First-principles data

[r2SCAN meta-GGA] Zr4Te3 [C2/m]: unit cell volume (28 atoms) = 752.4 Å³, volume per atom = 26.87 Å³